Task: estimate the r²SCAN result for Ru₄Hf₃Y (#166).
Answer: R(450 nm) 42 %, R(550 nm) 47 %, R(633 nm) 53 % and R(650 nm) 54 %

Task: estimate the r²SCAN+rVV10 result for Rb2SrCdBi2 (Pmc21).
Answer: energy above the convex hull 0.0 meV per atom, atomisation energy per atom 2.34 eV atom⁻¹, D_calc 5.95 g/cc and heat of formation with spin-orbit effects included -0.654 eV atom⁻¹

Task: estimate the r²SCAN result for KSbBr₂F₄ (#84).
Answer: magnitude of the Sb quadrupole coupling constant 79.0 MHz, highest-frequency Sb NQR line 23.6 MHz, zz component of the Br electric-field-gradient tensor in its principal axis system 53.8 ×10²¹ V/m², (V_xx − V_yy)/V_zz at the Br site 0.04, magnitude of the Br quadrupole coupling constant 401 MHz and highest-frequency Br NQR line 201 MHz

Task: estimate the r²SCAN+rVV10 result for La₄SiAs₂S (#10).
Answer: unscreened Drude plasma frequency ħω_p 1.58 eV, minimum Drude plasma frequency over polarization directions 1.37 eV, first (lowest) plasmon energy 12.46 eV, solar energy absorption of an opaque layer 65 %, daylight transmittance of a 10 nm film 51 % and spectral width of the indefinite-permittivity range 0.00 eV

Task: estimate the HSE result for LaPdP (P63/mmc).
Answer: calculated band gap E_g 0.00 eV

Task: estimate the HSE06 with spin–orbit coupling result for defect zinc-blende Si₃P₄.
Answer: thermoelectric power of the undoped crystal at 600 K 32 uV/K and thermoelectric power of the undoped crystal at 900 K 27 uV/K

Q: What does r²SCAN+rVV10 give for C₁₂H₁₀Cd₂N₁₆ (#2)?
A: The zz component of the Cd electric-field-gradient tensor in its principal axis system is -3.70 ×10²¹ V/m² and the (V_xx − V_yy)/V_zz at the Cd site is 0.55.

Q: What does r²SCAN with spin–orbit coupling give for Ba5Bi2OTe (P4/mmm) (remark: The undoped crystal's own electrons and holes change the coefficient by 10 μV/K or more up to 10¹⁸ per cm³ at 600 K and up to 10¹⁹ at 900 K, and the second set's often at heavier doping and lower temperature too. Those values hang on the gap, and on giving electrons and holes the same relaxation time. r2SCAN usually makes a gap too narrow)?
A: The intrinsic conductivity normalised by the relaxation time τ at 300 K is 0.0090 ×10¹⁸ per Ω m s, the intrinsic conductivity normalised by the relaxation time τ at 600 K is 0.25 ×10¹⁸ per Ω m s and the intrinsic conductivity normalised by the relaxation time τ at 900 K is 0.96 ×10¹⁸ per Ω m s.

Task: estimate the r²SCAN result for Ta₃Ti₂Si₄ (#14).
Answer: calculated band gap including spin-orbit coupling 0.00 eV

Q: What does r²SCAN with HSE06 band edges give for the V(S) defect in BeZn₄S₅ (#119) (Wyckoff position 2c at (0, 0.5, 0.25))?
A: The number of unpaired electrons in the +2 charge state is 0.00, the number of unpaired electrons in the 0 charge state is 0.00, the number of unpaired electrons in the -1 charge state is 1 and the number of unpaired electrons in the -2 charge state is 0.00.

Task: estimate the r²SCAN result for AlPtGe (#216).
Answer: modulus of rigidity 29 GPa and Young's modulus E 81.4 GPa

Q: What does r²SCAN give for Ir₆FeMn (#123)?
A: The unscreened plasma frequency is 5.22 eV, the RMS Fermi velocity is 4.07 ×10⁵ m/s, the interconnect figure of merit ρλ is 8.27 ×10⁻¹⁶ Ω m², the ħω_p,min is 4.84 eV, the maximum Drude plasma frequency is 5.40 eV and the ρ × λ (best axis) is 7.90 ×10⁻¹⁶ Ω m².